DFT (PBE) gives cubic YIr4Cd (space group F-43m) a unit cell volume (Z = 4) of 423.8 Å³. r2SCAN meta-GGA predicts that tetragonal LaNiIrSnP (space group P4/nmm) has a unit cell volume of 179.5 Å³, a number of atoms in the cell of 10 and a volume per atom of 17.95 Å³. DFT (PBE) gives PbTiO2Se (space group Pmm2) a unit cell volume of 95.43 Å³ and a number of atoms in the cell of 5. rigid-ion Morse (force field) gives orthorhombic GeSiO4 (space group Cmmm) a unit cell volume of 106.4 Å³ and a number of formula units Z of 2. r²SCAN+rVV10 gives tetragonal RbAlF4 (rubidium tetrafluoroaluminate) (space group P4/mmm) a unit cell volume of 82.50 Å³ and a number of formula units Z of 1. MACE-MPA-0+D3(BJ) (machine-learned potential) predicts that rhombohedral NaYS2 (sodium yttrium sulfide) (space group R-3m) has a unit cell volume (hexagonal axes) of 263.9 Å³, a number of atoms in the cell of 12 and a volume per atom of 21.99 Å³. DFT-LDA predicts that cubic sodium antimonide has a unit cell volume of 389.2 Å³ and a number of atoms in the cell of 16. r2SCAN meta-GGA gives orthorhombic VNiC (space group Pmma) a unit cell volume of 742.6 Å³ and a number of formula units Z of 26. DFT (PBEsol) gives trigonal Ba3ZrSn2O9 (space group P-3m1) a unit cell volume (15 atoms) of 213.8 Å³. DFT (PBEsol) gives Al4P3Sb (space group R3m) a unit cell volume (hexagonal axes, 24 atoms) of 537.5 Å³. HSE03 predicts that MgCdPd3Si (space group R3m) has a unit cell volume (hexagonal axes) of 292.4 Å³ and a number of formula units Z of 3. r2SCAN meta-GGA gives orthorhombic W3Re (space group Immm) a unit cell volume of 125.4 Å³, a number of formula units Z of 2 and a volume per atom of 15.67 Å³. DFT-LDA gives PbZnSe2 (space group I-42d) a unit cell volume (16 atoms) of 391.0 Å³. r²SCAN+U gives tetragonal Ba2InUO6 (space group I4/m) a unit cell volume of 315.2 Å³ and a number of atoms in the cell of 20. r²SCAN+rVV10 gives rhombohedral K3TaS4 (space group R3m) a unit cell volume (hexagonal axes, Z = 3) of 670.1 Å³ and a volume per atom of 27.92 Å³. MACE-MPA-0 (machine-learned potential) gives triclinic KAgReBr3Cl3 (space group P1) (remark: doubtful: it relaxed to a cell whose proportions differ from the given one's by over 8%) a unit cell volume of 300.8 Å³ and a number of formula units Z of 1. HSE03 gives tetragonal Rh2CdIn (space group P4/mmm) a unit cell volume (4 atoms) of 65.27 Å³. r²SCAN+rVV10 gives rhombohedral KYTe2 (space group R-3m) a unit cell volume (hexagonal axes) of 419.5 Å³, a number of formula units Z of 3 and a volume per atom of 34.96 Å³. DFT-LDA predicts that tetragonal Sc2Rh4CuPtB2 (space group I4/mmm) has a unit cell volume (20 atoms) of 265.1 Å³. GFN1-xTB (tight binding) gives tetragonal In5PAs4 (space group I-4) a unit cell volume (20 atoms) of 555.1 Å³. r²SCAN+rVV10 predicts that orthorhombic Rb2CuP (space group Cmcm) has a unit cell volume (16 atoms) of 454.7 Å³ and a volume per atom of 28.42 Å³. rev-vdW-DF2 predicts that hexagonal LaFBr2 (space group P6_3/mmc) has a unit cell volume of 214.3 Å³ and a number of formula units Z of 2. WC predicts that Ruddlesden-Popper Sr2ZrO4 (space group I4/mmm) has a unit cell volume (14 atoms) of 214.4 Å³. r²SCAN+rVV10 predicts that CsRbPdP2 (space group Cmcm) has a unit cell volume (Z = 4) of 601.0 Å³.